Calculated properties

Crystal & Symmetry & Theory & Mean longitudinal polar phonon [meV] \\
\hline
KLuS₂ & No. 166 & r2SCAN & 36 \\
Ba₄Bi₂O & No. 107 & r²SCAN+rVV10 and r²SCAN & 19 \\
La3BiS6 & R-3 & r²SCAN+rVV10 and r²SCAN & 35 \\
CaBe2P2 & P-3m1 & r2SCAN & 51 \\
AgIn3P2Se2 & P-4m2 & r²SCAN+rVV10 and r²SCAN & 31 \\
Ba5Hf4S13 & I4/mmm & r²SCAN+rVV10 and r²SCAN & 34 \\